First-principles data

tetragonal HfTe4 (#124) by PET-OMat-S (machine-learned potential) => cell volume V (Z = 2) 332.0 Å³
orthorhombic Hf2ZnGa5 (#65) by PET-MAD-S 1.6 (machine-learned potential) => conventional cell volume 266.8 Å³, number of formula units Z 2
C14 YMg2 (#194) by r2SCAN => conventional cell volume 311.8 Å³, number of formula units Z 4, volume per atom 25.98 Å³
half-Heusler HoNiSb by AM05 => unit-cell volume (Z = 4) 242.6 Å³
Mg5Zn2NiTe8 (Imm2) by r2SCAN => volume of the conventional unit cell 1007 Å³, number of formula units Z 2, volume per atom 31.48 Å³
rhombohedral Y2SnTe (#166) by r2SCAN => unit cell volume (hexagonal axes) 363.2 Å³, number of formula units Z 3
cubic Cs2AgCuF6 (#225) by HSE06 => volume of the unit cell 686.8 Å³, number of atoms in the cell 40
rhombohedral Al5As3Bi2 (#160) by MACE-MPA-0 (machine-learned potential) => unit cell volume (hexagonal axes, 30 atoms) 803.0 Å³
rhombohedral MoRu3Si4 (#146) by LDA => unit-cell volume (hexagonal axes, Z = 3) 312.4 Å³
monoclinic Rb2Zn3(SeO3)4 (#14) by vdW-DF3-opt2 => unit cell volume (Z = 4) 1442 Å³, volume per atom 17.17 Å³
orthorhombic Mg2NiO4 (#65) by r2SCAN => conventional cell volume (14 atoms) 139.3 Å³
monoclinic PbCrO4 (#14) by HSE06 => cell volume V (Z = 4) 364.8 Å³, volume per atom 15.20 Å³
tetragonal PbZnGeSe4 (#82) by PET-MAD-S 1.6+D3(BJ) (machine-learned potential) => volume of the conventional unit cell 407.8 Å³, number of formula units Z 2, volume per atom 29.13 Å³
trigonal Ta3W2Ir (#164) by r2SCAN => unit cell volume 99.00 Å³, number of atoms in the cell 6
hexagonal Hf4Si2AsS (#187) by LDA => conventional cell volume (8 atoms) 144.6 Å³, volume per atom 18.08 Å³
orthorhombic Ba4Sr6PdRh (#47) by MACE-MPA-0 (machine-learned potential) => cell volume 591.1 Å³, number of formula units Z 1
triclinic Cu8HfTi15O40 (#1) by r2SCAN => conventional cell volume 681.0 Å³, number of atoms in the cell 64, volume per atom 10.64 Å³
rhombohedral BaTeS3 (#160) by r2SCAN => unit cell volume (hexagonal axes, Z = 3) 461.1 Å³
monoclinic InGaAt6 (#5) by PET-MAD-S 1.6+D3(BJ) (machine-learned potential) => unit cell volume 620.7 Å³, number of atoms in the cell 16, volume per atom 38.79 Å³
rhombohedral CaNi2Cd (#166) by r2SCAN+rVV10 => cell volume (hexagonal axes, Z = 3) 231.2 Å³
trigonal LiTlOsBr6 (#163) by r2SCAN+rVV10 => volume of the conventional unit cell 538.2 Å³, number of formula units Z 2
ZB InP by CHGNet 0.3.0 (machine-learned potential) => unit cell volume 211.4 Å³, number of formula units Z 4
chalcopyrite CuBSe2 by rev-vdW-DF2 => unit cell volume 273.4 Å³, number of formula units Z 4
tetragonal La2AuSb (#123) by PBEsol => unit cell volume 110.2 Å³, number of formula units Z 1, volume per atom 27.54 Å³
monoclinic InZnAs2 (#10) by HSE03 => unit cell volume 87.17 Å³, number of atoms in the cell 4
rhombohedral RbSbTe2 (#166) by r2SCAN+rVV10 => volume of the conventional unit cell (hexagonal axes, Z = 3) 442.1 Å³, volume per atom 36.84 Å³
monoclinic Pd3PtGe2Si2 (#6) by MACE-MPA-0 (machine-learned potential) => unit cell volume 125.2 Å³, number of atoms in the cell 8
bcc Pb by PET-OMAD-S (machine-learned potential) => cell volume (2 atoms) 59.80 Å³, volume per atom 29.90 Å³
tetragonal SnCl2F2 (#88) by r2SCAN => unit cell volume (Z = 16) 2013 Å³
rhombohedral InGa4Sb5 (#160) by LDA => volume of the unit cell (hexagonal axes) 869.4 Å³, number of formula units Z 3, volume per atom 28.98 Å³
cubic SrPb3Se4 (#221) by PET-OMAD-S (machine-learned potential) => cell volume V 230.3 Å³, number of formula units Z 1, volume per atom 28.79 Å³
monoclinic Ti3Zn6Si2Ge (#12) by PBEsol => cell volume V 335.8 Å³, number of formula units Z 2, volume per atom 13.99 Å³